Simulation summary

## rhombohedral KSbTe$_2$ [R$\bar{3}$m]
PET-OMat-S (machine-learned potential) results
bulk modulus: 26 GPa

## AgCdGaTe3 [Cm], Cm order with 57% unlike pairs
PET-OMAD-S+D3(BJ) (machine-learned potential) results
bulk modulus: 50 GPa

## monoclinic Zn$_2$Pd$_3$Sc$_4$ [C2/m]
r2SCAN meta-GGA results
bulk modulus: 92 GPa

## LaMgAuGa [F-43m]
r2SCAN meta-GGA results
bulk modulus: 69 GPa

## trigonal NbAl$_2$Sr$_3$O$_9$ [P$\bar{3}$m1]
r2SCAN meta-GGA results
bulk modulus: 178 GPa

## orthorhombic Ta$_2$MgS$_4$ [Imm2]
r2SCAN meta-GGA results
bulk modulus: 99 GPa

## tetragonal Al$_2$ZnCr [I$\bar{4}$m2]
r2SCAN meta-GGA results
bulk modulus: 95 GPa

## rhombohedral Bi$_4$Te$_3$Se$_3$ [R3m]
r²SCAN+rVV10 results
bulk modulus: 31 GPa

## C8H20S2Si2 [P-1]
r²SCAN+rVV10 results
bulk modulus: 9 GPa

## tetragonal Al$_3$Zn$_5$Ba$_2$ [P$\bar{4}$m2]
r2SCAN meta-GGA results
bulk modulus: 51 GPa

## trigonal LaSiNbO$_6$ [P$\bar{3}$1c]
r2SCAN meta-GGA results
bulk modulus: 165 GPa

## monoclinic Ge$_2$Si$_2$O$_7$ [C2/c]
r2SCAN meta-GGA results
bulk modulus: 26 GPa

## CaIrAu [Imma]
GGA-PBEsol results
bulk modulus: 137 GPa

## monoclinic Nb$_4$Ni [C2/m]
MACE-MPA-0 (machine-learned potential) results
bulk modulus: 182 GPa

## rhombohedral ReB$_3$ [R$\bar{3}$m]
r2SCAN meta-GGA results
bulk modulus: 292 GPa

## MgAl2Ge2 [P-3m1]
r2SCAN meta-GGA results
bulk modulus: 67 GPa